Calculated properties

(010)-oriented Ba2TiO4 surface (P21/c, No. 14) by r²SCAN => valence band maximum below the vacuum level 4.56 eV
orthorhombic CaCl2 (Pnnm), (001) surface, 4.1 Å film by GGA-PBEsol => valence band maximum below the vacuum level 7.97 eV
(001)-oriented TlAg3Te2 surface (C2/m, No. 12) by r2SCAN+rVV10 => valence band maximum below the vacuum level 4.13 eV
(110)-oriented zinc-blende SiGe surface, H-passivated thin film, t = 7.9 Å by r²SCAN => valence band maximum below the vacuum level 4.74 eV
(11-20)-oriented In2GaAl2As5 surface (R3m, No. 160), slab thickness = 8.3 Å by GGA-PBEsol => valence band maximum below the vacuum level 5.14 eV
(100)-oriented CsCNO surface (Pnma, No. 62), slab thickness = 7.8 Å by GGA-PBEsol => valence band maximum below the vacuum level 5.71 eV
(11-20)-oriented Cd2HgZn2S5 surface (R3m, No. 160), slab thickness = 4.0 Å by GGA-PBEsol => valence band maximum below the vacuum level 5.93 eV
(010)-oriented Cu2InAlO4 surface (C2/m, No. 12), slab thickness = 7.6 Å by GGA-PBEsol => valence band maximum below the vacuum level 4.60 eV
WTe2, 2D slab, bilayer, one layer rotated by 180°, Te directly above W by GGA-PBE => valence band maximum below the vacuum level 4.62 eV
(011)-oriented SiSeS surface (I212121, No. 24) by r2SCAN+rVV10 => valence band maximum below the vacuum level 6.29 eV
(100)-oriented Zn2Sn2GeO8 surface (C2/m, No. 12), slab thickness = 15.6 Å by GGA-PBEsol => valence band maximum below the vacuum level 7.31 eV
PbSn4SeTe4 (I4mm), (100) surface, 6.8 Å film by GGA-PBE => valence band maximum below the vacuum level 4.39 eV